First-principles data

PBE predicts that orthorhombic PdPtFeMn (Pmmm) (remark: not the ground state) has a unit-cell volume of 58.32 Å³ and a number of atoms in the cell of 4.
optB86b-vdW predicts that fluorite-type barium fluoride has a unit-cell volume of 236.4 Å³ and a number of atoms in the cell of 12.
r2SCAN gives orthorhombic ZrAmO3 (Pnma) a unit-cell volume of 276.0 Å³, a number of atoms in the cell of 20 and a volume per atom of 13.80 Å³.
r2SCAN predicts that orthorhombic Cs4SeS3 (Pmm2) has a unit-cell volume of 356.2 Å³, a number of formula units Z of 1 and a volume per atom of 44.53 Å³.
SevenNet-0+D3(BJ) (machine-learned potential) gives monoclinic Al2GeSiO7 (Cm) a unit-cell volume (Z = 2) of 232.6 Å³.
r2SCAN gives orthorhombic Fe3Cu4Cs4S8 (I222) a unit-cell volume (Z = 2) of 876.7 Å³.
PBEsol predicts that HfPdAuAl (F-43m) has a unit-cell volume (Z = 4) of 268.0 Å³.
r2SCAN gives cubic Al2IrLi (Fm-3m) a unit-cell volume (Z = 4) of 216.2 Å³.
r2SCAN-L predicts that tetragonal NbTaV (I4mm) has a unit-cell volume of 99.68 Å³ and a number of atoms in the cell of 6.
BEEF-vdW gives Hf6CoIn2 (P-62m) a unit-cell volume (9 atoms) of 189.3 Å³ and a volume per atom of 21.04 Å³.
PBEsol predicts that orthorhombic InAl3P3As (Amm2) has a unit-cell volume of 355.4 Å³, a number of formula units Z of 2 and a volume per atom of 22.21 Å³.
r2SCAN+rVV10 predicts that tetragonal InHg2AgS4 (I-42m) has a unit-cell volume of 398.6 Å³ and a number of formula units Z of 2.
PBE predicts that AgIn2 (R-3m) has a unit-cell volume (hexagonal axes) of 214.0 Å³ and a number of atoms in the cell of 9.
r2SCAN gives Ti6N (P-31m) a unit-cell volume (7 atoms) of 107.7 Å³.
r2SCAN predicts that tetragonal Al6NbZr (P4/mmm) has a unit-cell volume of 132.7 Å³ and a number of formula units Z of 1.
r2SCAN predicts that tetragonal V3Sc2Si4 (P41212) has a unit-cell volume of 533.2 Å³, a number of atoms in the cell of 36 and a volume per atom of 14.81 Å³.
r2SCAN+rVV10 gives orthorhombic Pd5La3Si (Imma) a unit-cell volume of 746.3 Å³ and a number of atoms in the cell of 36.
r2SCAN predicts that orthorhombic Pt3Ni (Pmmm) has a unit-cell volume of 57.38 Å³ and a number of atoms in the cell of 4.
PBEsol gives hexagonal Ni3Sc2Ge (P63/mmc) a unit-cell volume (Z = 2) of 165.9 Å³.
TM gives IrZn6 (Fm-3m) a unit-cell volume (Z = 4) of 413.1 Å³.
PET-OMAD-S (machine-learned potential) predicts that rhombohedral Ba3As2O8 (R-3m) has a unit-cell volume (hexagonal axes) of 613.6 Å³, a number of formula units Z of 3 and a volume per atom of 15.73 Å³.
r2SCAN predicts that BaScB2O6 (R-3) has a unit-cell volume (hexagonal axes, Z = 3) of 393.5 Å³ and a volume per atom of 13.12 Å³.
HSE06 predicts that tetragonal AlAuMg4 (I422) has a unit-cell volume (Z = 2) of 245.6 Å³.
r2SCANh gives tetragonal ThLiNSe (P4/nmm) a unit-cell volume of 151.1 Å³ and a number of atoms in the cell of 8.
HISS predicts that MgSeO4 (I-4) has a unit-cell volume (Z = 2) of 234.4 Å³.
PW91 gives hcp platinum (P63/mmc) a unit-cell volume (2 atoms) of 31.59 Å³.
r2SCAN gives δ-Er2S3 (P21/m) a unit-cell volume (30 atoms) of 692.4 Å³.
r2SCAN gives tetragonal Ni6TaSi (P4/mmm) a unit-cell volume (8 atoms) of 89.97 Å³.
r2SCAN predicts that tetragonal MgRb2Cl2Br2 (I4/mmm) has a unit-cell volume (14 atoms) of 429.1 Å³.
r2SCAN gives MgNi4S6 (R-3) a unit-cell volume (hexagonal axes) of 483.4 Å³, a number of formula units Z of 3 and a volume per atom of 14.65 Å³.
MACE-MPA-0 (machine-learned potential) gives TiMn4Al8 (I4/mmm) a unit-cell volume of 368.5 Å³ and a number of formula units Z of 2.
PET-MAD-S 1.6 (machine-learned potential) predicts that rhombohedral Mo2Hf2C3 (R3m) has a unit-cell volume (hexagonal axes) of 263.0 Å³ and a number of atoms in the cell of 21.